* TiTe2 (space group Fd-3m): PET-OMAD-S (machine-learned potential) cell volume 1245 Å³, number of atoms in the cell 48
* fluorite-type PtIn2: PBEsol cell volume (12 atoms) 259.1 Å³